| Compound | Symmetry | Theory | Result |
|---|---|---|---|
| monoclinic Zn$_2$SnGeO$_6$ | C2/m, No. 12 | PET-MAD-S 1.6 (machine-learned potential) | unit-cell volume 226.6 Å³; number of formula units Z 2; volume per atom 11.33 Å³ |
| B13C2 | R-3m | DFT-PBE | volume of the unit cell (hexagonal axes) 335.7 Å³; number of formula units Z 3 |
| rhombohedral MgCrIn$_4$Se$_8$ | R3m, No. 160 | DFT-PBEsol | volume of the conventional unit cell (hexagonal axes) 1057 Å³; number of atoms in the cell 42 |
| InYB2N4 | Pmm2 | PET-OMAD-S (machine-learned potential) | volume of the conventional unit cell 86.68 Å³; number of formula units Z 1 |